Computed values

DFT (r2SCAN) gives In5Cu2Y (Immm) a states at the Fermi level of 0.30 per eV per atom.
DFT (r2SCAN) gives GaRh5Zr2 (Pbam) a states at the Fermi level of 0.55 per eV per atom.
DFT (r2SCAN) gives Eu2Fe2Ge2C (C2/m) a states at the Fermi level of 0.76 per eV per atom.
DFT (r2SCAN) gives MnYbSi (Pnma) a states at the Fermi level of 0.71 per eV per atom.
DFT (r2SCAN) gives RhNi6Co2 (C2/m) a states at the Fermi level of 0.93 per eV per atom.
DFT (r2SCAN) gives Ca6Rh2Pt (Immm) a states at the Fermi level of 0.56 per eV per atom.
r²SCAN+rVV10 gives Au2Tl3Br7 (I4/mmm) a states at the Fermi level of 0.12 per eV per atom.
DFT (r2SCAN) predicts that AuIrZr2 (Amm2) has a states at the Fermi level of 0.58 per eV per atom.
DFT (r2SCAN) predicts that FeCoSi2 (Cm) has a states at the Fermi level of 0.40 per eV per atom.
DFT (r2SCAN) gives Y3PdZn3Ge2 (P-62m) a states at the Fermi level of 0.36 per eV per atom.
DFT (r2SCAN) gives Sn4AuRh (P4/mmm) a states at the Fermi level of 0.33 per eV per atom.
DFT (r2SCAN) predicts that Zn6VMg (P4/mmm) has a states at the Fermi level of 0.29 per eV per atom.
DFT (r2SCAN) predicts that NiFe2B (Pnma) has a states at the Fermi level of 0.50 per eV per atom.
DFT (r2SCAN) gives Zr2CuGa3 (Cm) a states at the Fermi level of 0.33 per eV per atom.
DFT (r2SCAN) gives Mn4Ta5P4 (I4/m) a states at the Fermi level of 0.49 per eV per atom.
DFT (r2SCAN) predicts that Ti4GeN2 (Cmcm) has a states at the Fermi level of 0.46 per eV per atom.
DFT (r2SCAN) predicts that Rh2CeSi2 (I4/mmm) has a states at the Fermi level of 0.66 per eV per atom.
DFT (r2SCAN) predicts that ZnPt2ScLa (I-4m2) has a states at the Fermi level of 0.75 per eV per atom.
DFT (r2SCAN) gives ZnCuMg2 (P4/mmm) a states at the Fermi level of 0.27 per eV per atom.
DFT (r2SCAN) predicts that Sc3Fe2Ge4 (P-1) has a states at the Fermi level of 0.40 per eV per atom.
DFT (r2SCAN) gives VU3Sb5 (P63/mcm) a states at the Fermi level of 0.59 per eV per atom.
DFT (r2SCAN) predicts that Zr2WRu5B2 (P4/mbm) has a states at the Fermi level of 0.22 per eV per atom.
DFT (r2SCAN) predicts that Sc5Hf5Ge6 (Amm2) has a states at the Fermi level of 0.39 per eV per atom.
DFT (r2SCAN) gives Nb2Te (C2/m) a states at the Fermi level of 0.51 per eV per atom.
DFT (r2SCAN) predicts that NiZr2SiP (P63/mmc) has a states at the Fermi level of 0.50 per eV per atom.
DFT (r2SCAN) predicts that Zn3Rh12Cr (P4/mmm) has a states at the Fermi level of 0.99 per eV per atom.
DFT (r2SCAN) gives In3Au8La3 (Immm) a states at the Fermi level of 0.51 per eV per atom.
DFT (r2SCAN) gives La2Pd2In (P4/mbm) a states at the Fermi level of 0.62 per eV per atom.
DFT (r2SCAN) gives ZnCaSrGe (F-43m) a states at the Fermi level of 0.068 per eV per atom.
DFT (r2SCAN) gives L21 FeCo2Si a states at the Fermi level of 0.17 per eV per atom.
DFT (r2SCAN) gives MgCa2Ba (I4/mmm) a states at the Fermi level of 1.11 per eV per atom.
DFT (r2SCAN) gives La2YIn3 (P4/mmm) a states at the Fermi level of 0.47 per eV per atom.